Calculated properties

At the r²SCAN level, Bi₁₀Mo₃O₂₄ (space group C2, #5) (remark: signs depend on the cell's orientation) shows a piezoelectric strain coefficient (d14) of -8.6 pC/N, a piezoelectric strain coefficient (d16) of 2.3 pC/N, a piezoelectric strain coefficient (d21) of -1.0 pC/N, a piezoelectric strain coefficient (d22) of -3.9 pC/N, a piezoelectric strain coefficient (d23) of 1.3 pC/N and a piezoelectric strain coefficient (d25) of 5.3 pC/N.
According to r²SCAN, Li2CdGeO4 (space group Pmn21) (remark: signs depend on the cell's orientation) has a piezoelectric strain coefficient (d15) of 8.7 pC/N, a piezoelectric strain coefficient (d24) of 14.7 pC/N, a piezoelectric strain coefficient (d31) of 5.6 pC/N, a piezoelectric strain coefficient (d32) of 5.6 pC/N and a piezoelectric strain coefficient (d33) of -11.8 pC/N.
According to r²SCAN, BaGaAlO₄ (space group C2, #5) (remark: signs depend on the cell's orientation) has a piezoelectric strain coefficient (d34) of 2.6 pC/N and a piezoelectric strain coefficient (d36) of 5.4 pC/N.
According to r²SCAN, Cu₂MgSiTeSe₃ (space group Cm, #8) (remark: signs depend on the cell's orientation) has a piezoelectric strain coefficient (d11) of 0.1 pC/N, a piezoelectric strain coefficient (d12) of 0.4 pC/N, a piezoelectric strain coefficient (d13) of -1.0 pC/N, a piezoelectric strain coefficient (d15) of 3.2 pC/N, a piezoelectric strain coefficient (d24) of -1.3 pC/N and a piezoelectric strain coefficient (d26) of -1.7 pC/N.
At the r2SCAN+rVV10 and r2SCAN level, KPrGeSe₄ (space group P2₁, #4) (remark: signs depend on the cell's orientation) shows a piezoelectric strain coefficient (d14) of -0.8 pC/N, a piezoelectric strain coefficient (d16) of 2.1 pC/N, a piezoelectric strain coefficient (d21) of -1.2 pC/N, a piezoelectric strain coefficient (d22) of -8.4 pC/N, a piezoelectric strain coefficient (d23) of 5.2 pC/N and a piezoelectric strain coefficient (d25) of -1.3 pC/N.
According to r²SCAN, Li₂Ga₂GeS₆ (space group Fdd2, #43) (remark: signs depend on the cell's orientation) has a piezoelectric strain coefficient (d15) of 4.9 pC/N, a piezoelectric strain coefficient (d24) of -20.2 pC/N, a piezoelectric strain coefficient (d31) of 1.2 pC/N, a piezoelectric strain coefficient (d32) of -1.8 pC/N and a piezoelectric strain coefficient (d33) of 1.3 pC/N.
At the r2SCAN+U+rVV10 and HSE06 level, C₂H₁₄Mn₂N₂O₁₀P₂ (space group P1, #1) (remark: signs depend on the cell's orientation) shows a piezoelectric strain coefficient (d11) of -1.1 pC/N, a piezoelectric strain coefficient (d12) of -4.3 pC/N, a piezoelectric strain coefficient (d13) of -0.5 pC/N, a piezoelectric strain coefficient (d14) of 9.2 pC/N, a piezoelectric strain coefficient (d15) of -1.4 pC/N and a piezoelectric strain coefficient (d16) of -13.5 pC/N.
According to r2SCAN+rVV10 and r2SCAN, ordered Mg₀.₅Cd₀.₅Te₀.₇₅Se₀.₂₅ (space group C2, #5) (remark: signs depend on the cell's orientation) has a piezoelectric strain coefficient (d14) of 3.6 pC/N, a piezoelectric strain coefficient (d16) of -5.4 pC/N, a piezoelectric strain coefficient (d21) of -3.5 pC/N, a piezoelectric strain coefficient (d22) of 0.6 pC/N, a piezoelectric strain coefficient (d23) of 2.5 pC/N and a piezoelectric strain coefficient (d25) of 4.6 pC/N.
At the r²SCAN level, Ca₂ThSi₈O₂₀ (space group I422, #97) (remark: signs depend on the cell's orientation) shows a piezoelectric strain coefficient (d14) of 2.0 pC/N.
According to r2SCAN+rVV10 and r2SCAN, Ag2ScAlTe4 (space group I-4) (remark: signs depend on the cell's orientation) has a piezoelectric strain coefficient (d14) of 5.4 pC/N, a piezoelectric strain coefficient (d15) of -3.6 pC/N, a piezoelectric strain coefficient (d31) of -5.0 pC/N and a piezoelectric strain coefficient (d36) of -1.9 pC/N.
According to r2SCAN+rVV10 and r2SCAN, ordered CuGa₀.₅Al₀.₅Te₂ (space group I4̄, #82) (remark: signs depend on the cell's orientation) has a piezoelectric strain coefficient (d14) of -1.7 pC/N, a piezoelectric strain coefficient (d15) of 0.6 pC/N, a piezoelectric strain coefficient (d31) of 0.2 pC/N and a piezoelectric strain coefficient (d36) of -1.3 pC/N.
At the r²SCAN level, Cu₂ZnTiS₄ (space group I4̄2m, #121) (remark: signs depend on the cell's orientation) shows a piezoelectric strain coefficient (d14) of 0.4 pC/N and a piezoelectric strain coefficient (d36) of -4.4 pC/N.
At the r²SCAN level, langasite-type Ba₃Ga₃TaSi₂O₁₄ (remark: signs depend on the cell's orientation) shows a piezoelectric strain coefficient (d11) of -5.4 pC/N and a piezoelectric strain coefficient (d14) of -1.1 pC/N.
At the r2SCAN+rVV10 and r2SCAN level, SiTe (space group Cmc2₁, #36) (remark: signs depend on the cell's orientation) shows a piezoelectric strain coefficient (d15) of -21.8 pC/N, a piezoelectric strain coefficient (d24) of 13.2 pC/N, a piezoelectric strain coefficient (d31) of 2.0 pC/N, a piezoelectric strain coefficient (d32) of -7.6 pC/N and a piezoelectric strain coefficient (d33) of -3.5 pC/N.
At the r²SCAN level, Hf₂(PO₄)₂(SO₄) (space group Cc, #9) (remark: signs depend on the cell's orientation) shows a piezoelectric strain coefficient (d11) of 0.9 pC/N, a piezoelectric strain coefficient (d12) of -0.1 pC/N, a piezoelectric strain coefficient (d13) of -0.4 pC/N, a piezoelectric strain coefficient (d15) of -0.9 pC/N, a piezoelectric strain coefficient (d24) of 1.8 pC/N and a piezoelectric strain coefficient (d26) of 1.2 pC/N.
According to r2SCAN+U and HSE06, low-temperature 2H-BaMnO₃ (remark: signs depend on the cell's orientation) has a piezoelectric strain coefficient (d15) of -1.9 pC/N, a piezoelectric strain coefficient (d31) of -1.5 pC/N and a piezoelectric strain coefficient (d33) of -7.5 pC/N.
At the r²SCAN level, Ba₃Ho₄O₉ (space group R32, #155) (remark: signs depend on the cell's orientation) shows a piezoelectric strain coefficient (d11) of -0.3 pC/N and a piezoelectric strain coefficient (d14) of 4.3 pC/N.
At the r²SCAN level, TaNbO₅ (space group Cc, #9) (remark: signs depend on the cell's orientation) shows a piezoelectric strain coefficient (d31) of -17.8 pC/N, a piezoelectric strain coefficient (d32) of 14.4 pC/N, a piezoelectric strain coefficient (d33) of 32.9 pC/N and a piezoelectric strain coefficient (d35) of -55.6 pC/N.
At the r²SCAN level, Mg3MoO6 (space group R3) (remark: signs depend on the cell's orientation) shows a piezoelectric strain coefficient (d11) of -2.2 pC/N, a piezoelectric strain coefficient (d14) of 7.1 pC/N, a piezoelectric strain coefficient (d15) of 17.0 pC/N, a piezoelectric strain coefficient (d22) of 4.1 pC/N, a piezoelectric strain coefficient (d31) of 1.1 pC/N and a piezoelectric strain coefficient (d33) of 3.0 pC/N.
At the r2SCAN+rVV10 and r2SCAN level, β-AgI (space group P6₃mc, #186) (remark: signs depend on the cell's orientation) shows a piezoelectric strain coefficient (d15) of -39.3 pC/N, a piezoelectric strain coefficient (d31) of -11.1 pC/N and a piezoelectric strain coefficient (d33) of 20.9 pC/N.
According to r2SCAN+rVV10 and r2SCAN, C₂H₆N₄O₄PRb (space group Fdd2, #43) (remark: signs depend on the cell's orientation) has a piezoelectric strain coefficient (d15) of -6.0 pC/N, a piezoelectric strain coefficient (d24) of -5.2 pC/N, a piezoelectric strain coefficient (d31) of 2.0 pC/N, a piezoelectric strain coefficient (d32) of -0.9 pC/N and a piezoelectric strain coefficient (d33) of -3.6 pC/N.
At the r²SCAN level, Li₂ZnGeO₄ (space group Pmn2₁, #31) (remark: signs depend on the cell's orientation) shows a piezoelectric strain coefficient (d15) of 7.9 pC/N, a piezoelectric strain coefficient (d24) of 7.3 pC/N, a piezoelectric strain coefficient (d31) of 2.8 pC/N, a piezoelectric strain coefficient (d32) of 5.1 pC/N and a piezoelectric strain coefficient (d33) of -8.3 pC/N.
According to r2SCAN+rVV10 and r2SCAN, ZnAl₂Te₃Se (space group P1, #1) (remark: signs depend on the cell's orientation) has a piezoelectric strain coefficient (d31) of -0.1 pC/N, a piezoelectric strain coefficient (d32) of -0.4 pC/N, a piezoelectric strain coefficient (d33) of 0.5 pC/N, a piezoelectric strain coefficient (d34) of -0.5 pC/N, a piezoelectric strain coefficient (d35) of 0.1 pC/N and a piezoelectric strain coefficient (d36) of 2.4 pC/N.
At the r2SCAN+U and HSE06 level, SrLaMnTaO₆ (space group Pc, #7) (remark: signs depend on the cell's orientation) shows a piezoelectric strain coefficient (d31) of 1.2 pC/N, a piezoelectric strain coefficient (d32) of -0.5 pC/N, a piezoelectric strain coefficient (d33) of -2.0 pC/N and a piezoelectric strain coefficient (d35) of -0.3 pC/N.